When SrIrZn₂Ga (space group P4/mmm, No. 123) is calculated with DFT (r2SCAN) (remark: metallic, and in good metals electrons carry most of the heat), the K/G is 3.21, the longitudinal sound velocity is 4.06 km/s, the transverse elastic wave velocity v_t is 1.91 km/s, the average elastic wave velocity v_m is 2.15 km/s, the characteristic Debye temperature Θ is 227 K and the theoretical minimum κ_L is 0.56 W m⁻¹ K⁻¹.